Formula	Space group	Method	Remark	Result
Mn2Ge	P63/mmc	MS1	doubtful	unit cell volume (6 atoms) 79.41 Å³
CuNiF5	P-1	r2SCAN+U	-	unit cell volume 85.75 Å³; number of atoms in the cell 7
Ge7SnSi2	Imm2	PET-OMat-S (machine-learned potential)	-	unit cell volume 485.0 Å³; number of formula units Z 2
MgP2	P43212	r²SCAN	-	unit cell volume 553.7 Å³; number of formula units Z 8